* LaGa0.5Al0.5O3/SrTi0.75Zr0.25O3 heterojunction, strained to LaGa0.5Al0.5O3 (001): a dielectric-dependent hybrid + spin-orbit coupling (remark: this method failed a lab check: barrier for electrons) conduction-band offset (SrTi0.75Zr0.25O3 minus LaGa0.5Al0.5O3) -2.353 eV
* In0.4375Ga0.5625As0.9375Sb0.0625/AlSb0.6875As0.3125 heterojunction, strained to InP (001): HSE06 + spin-orbit coupling conduction-band offset (AlSb0.6875As0.3125 minus In0.4375Ga0.5625As0.9375Sb0.0625) 0.884 eV, valence-band offset (In0.4375Ga0.5625As0.9375Sb0.0625 minus AlSb0.6875As0.3125) -0.0996 eV, theoretical bandgap of In0.4375Ga0.5625As0.9375Sb0.0625 0.539 eV, theoretical bandgap of AlSb0.6875As0.3125 1.32 eV
* KNbO3/Na0.5K0.5SbO3 heterojunction, strained to SrTiO3 (001): a dielectric-dependent hybrid + spin-orbit coupling (remark: this method failed a lab check: barrier for electrons) conduction-band offset (Na0.5K0.5SbO3 minus KNbO3) -0.997 eV
* In0.25Al0.75As0.625P0.375/GaAs on GaAs(001): HSE06 + spin-orbit coupling conduction-band offset (GaAs minus In0.25Al0.75As0.625P0.375) -0.147 eV, valence-band offset (In0.25Al0.75As0.625P0.375 minus GaAs) -0.522 eV, theoretical bandgap of In0.25Al0.75As0.625P0.375 1.97 eV, theoretical bandgap of GaAs 1.30 eV
* GaAs0.0625Sb0.9375/Al0.1875Ga0.8125Sb on GaSb(001): HSE06 + spin-orbit coupling conduction-band offset (Al0.1875Ga0.8125Sb minus GaAs0.0625Sb0.9375) 0.225 eV, valence-band offset (GaAs0.0625Sb0.9375 minus Al0.1875Ga0.8125Sb) 0.075 eV, theoretical bandgap of GaAs0.0625Sb0.9375 0.500 eV, theoretical bandgap of Al0.1875Ga0.8125Sb 0.800 eV
* In0.25Al0.75P/GaAs0.8125Sb0.1875 on GaAs(001): HSE06 + spin-orbit coupling conduction-band offset (GaAs0.8125Sb0.1875 minus In0.25Al0.75P) 0.0762 eV, valence-band offset (In0.25Al0.75P minus GaAs0.8125Sb0.1875) -1.14 eV, theoretical bandgap of In0.25Al0.75P 2.05 eV, theoretical bandgap of GaAs0.8125Sb0.1875 0.989 eV
* Ga0.6875In0.3125Sb/InAs heterojunction, strained to GaSb (001): HSE06 + spin-orbit coupling conduction-band offset (InAs minus Ga0.6875In0.3125Sb) -0.799 eV, valence-band offset (Ga0.6875In0.3125Sb minus InAs) 0.710 eV, theoretical bandgap of Ga0.6875In0.3125Sb 0.351 eV, theoretical bandgap of InAs 0.263 eV
* Ga0.25Al0.75P/GaP heterojunction, strained to GaP (001): HSE06 + spin-orbit coupling conduction-band offset (GaP minus Ga0.25Al0.75P) 0.454 eV, valence-band offset (Ga0.25Al0.75P minus GaP) -0.442 eV, theoretical bandgap of Ga0.25Al0.75P 2.21 eV, theoretical bandgap of GaP 2.22 eV